DFT results

r2SCAN run on Sr6GeO8 (space group Fm-3m) finished: hole mass (harmonic mean over directions) = 1.314 m_e
r²SCAN with HSE06 band edges run on LuNbO4 (space group P2/c), tungsten on the niobium site (remark: further charges may be stable) finished: transition level above valence band (+1/0) = 3.72 eV, transition level below conduction band (+1/0) = 1.25 eV
r2SCAN run on La2InSn8 (space group P4/mmm) finished: electrons per atom (filled shells, La 5d) = 2.4, band centre from the Fermi level (filled shells, La 5d) = -2.64 eV, electrons per atom (filled shells, La 4f) = 0.2, band centre from the Fermi level (filled shells, La 4f) = -1.30 eV, electrons per atom (filled shells, In 5s) = 1.4, band centre from the Fermi level (filled shells, In 5s) = -4.44 eV
r²SCAN+rVV10 run on Li2PtBr6 (space group P-31m), ultrathin sheet, 3 layers finished: surface electron affinity = 5.20 eV
r²SCAN with HSE06 band edges run on chalcopyrite MgGeP2, oxygen on the phosphorus site, in the growth that favours it most finished: formation energy with Fermi level at valence band top (charge +1) = 2.21 eV, formation energy with Fermi level at valence band top (charge 0) = 2.66 eV, formation energy with Fermi level at valence band top (charge -1) = 3.90 eV
PBEsol run on Be2Sn2PAs3 (space group C2), -1.5% biaxial strain in the (001) plane finished: energy relative to the unstrained cell = 4.151 meV/atom, mean in-plane stress, positive in tension = -2.113 GPa
r2SCAN run on Ba3O2Te (space group Immm), (010) surface finished: adsorption energy of whole H2 in r2SCAN = -0.11 eV
HSE06 with spin–orbit coupling run on In3GeO6 (space group Cmc2_1) finished: undoped Seebeck coefficient (a, 300 K) = -1 μV/K, undoped Seebeck coefficient (a, 600 K) = -2 μV/K, undoped Seebeck coefficient (a, 900 K) = -2 μV/K, undoped Seebeck coefficient (b, 300 K) = 0 μV/K, undoped Seebeck coefficient (b, 600 K) = 0 μV/K, undoped Seebeck coefficient (b, 900 K) = -1 μV/K
r²SCAN+rVV10 run on Ba2BeP2 (space group Ibam) finished: electron effective mass = 0.37 m_e
r²SCAN+rVV10 run on C10H4BrFO3 (space group P2_12_12_1) finished: field gradient Vzz (Br) = 80.2 ×10²¹ V/m², field gradient's asymmetry (Br) = 0.13, quadrupole coupling size (Br) = 599 MHz, highest NQR line (Br) = 300 MHz, field gradient Vzz (F) = 27.6 ×10²¹ V/m², field gradient's asymmetry (F) = 0.22
r²SCAN+U run on NiAu2F8 (space group P21/c) finished: Neel temperature = 5.5 K, mean field temperature = 9.3 K, Curie Weiss temperature = -8.4 K, magnon bandwidth = 2.6 meV, fastest magnon speed = 2.2 km/s, slowest magnon speed = 0.30 km/s
r2SCAN run on FeRhF (space group P2/m) finished: computed band gap = 0.00 eV
r2SCAN run on V2Co2Zn (space group P4/mbm) finished: interband ε2 (3 eV) = 26, interband ε2 (5 eV) = 7.3
HSE06 with spin–orbit coupling run on YNbN2 (space group P63/mmc), electrons finished: highest power factor over relaxation time (with a coefficient of at least 100 microvolt per K, 600 K) = 26 ×10¹⁰ W/(m K² s)
r²SCAN+rVV10 run on NaGaBr4 (space group Pnma), (010) surface, ending in half a plane of Br over NaGaBr2 finished: outer atoms move out from slab middle (Br) = -0.18 Å
r2SCAN run on c-Si, substitutional tin dopant next to copper in an interstitial position finished: binding energy (positive if they attract) (Sn_Si(0) + Cu_i(+1) → Sn_Si–Cu_i(+1)) = 0.04 eV, binding energy (positive if they attract) (Sn_Si(0) + Cu_i(0) → Sn_Si–Cu_i(0)) = 0.01 eV